## In₄Ni₂Co (R3̄m, no. 166)
DFT-PBEsol results
remark: another spin order may be lower
total magnetic moment: 1.21 μB/formula unit

## MoV₂Si₆ (C222, no. 21)
DFT-r2SCAN results
total magnetic moment: 0.00 μB/formula unit

## UPSe (P4/nmm, no. 129)
DFT-r2SCAN results
total magnetic moment: 2.50 μB/formula unit

## MgScB₄ (Cmmm, no. 65)
DFT-r2SCAN results
total magnetic moment: 0.00 μB/formula unit

## Y₂Li₃As₂P (R3̄m, no. 166)
r2SCAN+rVV10 results
total magnetic moment: 0.00 μB/formula unit

## AlK₃Sb₂O₆ (P3̄m1, no. 164)
DFT-r2SCAN results
total magnetic moment: 0.00 μB/formula unit

## GaMoB (Cmcm, no. 63)
DFT-r2SCAN results
total magnetic moment: 0.00 μB/formula unit

## Rh₂YB (P6₂22, no. 180)
DFT-r2SCAN results
total magnetic moment: 0.00 μB/formula unit

## KBaLaVO5 (P4/n)
DFT-r2SCAN results
total magnetic moment: 0.00 μB/formula unit

## NbN (P6̄2m, no. 189)
DFT-r2SCAN results
total magnetic moment: 0.00 μB/formula unit

## ScMnTlS₃ (Cmcm, no. 63)
DFT-r2SCAN results
total magnetic moment: 0.00 μB/formula unit

## Au₂Co₈TiSc (P4̄m2, no. 115)
DFT-r2SCAN results
remark: doubtful; another spin order may be lower
total magnetic moment: 11.70 μB/formula unit